Simulation summary

crystal & symmetry & functional & result \\
\hline
I6InMnRb2 & P-1, #2 & r²SCAN+U+rVV10 & cell volume V (Z = 2) 804.4 Å³ \\
Sn3Se2S & Pnma & r²SCAN+rVV10 & cell volume V 632.4 Å³; number of formula units Z 4 \\
willemite-II N4Si3 & - & non-SCC DFTB (tight binding) & cell volume V (28 atoms) 266.3 Å³ \\
Na2O6SeSi & R3, #146 & DFT (PBEsol) & cell volume V (hexagonal axes, Z = 3) 319.6 Å³ \\
cubic GaMn3 & Fm-3m, #225 & DFT (PBEsol) & cell volume V 185.5 Å³; number of formula units Z 4 \\
Al3Ni2Ta & P4/mmm, #123 & PET-OMat-S (machine-learned potential) & cell volume V 81.40 Å³; number of atoms in the cell 6 \\
Ge6Si3C & Cm & DFT (LDA) & cell volume V (Z = 2) 381.1 Å³ \\
In2Ga2AlP5 & R3m & DFT (r2SCAN) & cell volume V (hexagonal axes) 673.0 Å³; number of formula units Z 3; volume per atom 22.43 Å³ \\
wurtzite InP & P63mc & LAK & cell volume V 106.8 Å³; number of atoms in the cell 4 \\
BaPuF6 & C2 & DFT (r2SCAN) & cell volume V (Z = 6) 701.3 Å³; volume per atom 14.61 Å³ \\
CoPaZr & P4/mbm, #127 & DFT (r2SCAN) & cell volume V (12 atoms) 226.9 Å³ \\
Ba2GaKSe4 & I-42m, #121 & r²SCAN+rVV10 & cell volume V 470.1 Å³; number of formula units Z 2 \\
Se3SiZn & R-3, #148 & r²SCAN+D3(BJ) & cell volume V (hexagonal axes, 30 atoms) 638.7 Å³; volume per atom 21.29 Å³ \\
AgCo2Ti2 & Immm, #71 & PET-OMat-S (machine-learned potential) & cell volume V 144.4 Å³; number of atoms in the cell 10 \\
Cu2O5Y2 & I4_1/amd, #141 & r²SCAN+U & cell volume V (36 atoms) 484.9 Å³; volume per atom 13.47 Å³ \\
LiLuNiSn & F-43m, #216 & hybrid DFT (HSE06) & cell volume V (16 atoms) 266.8 Å³ \\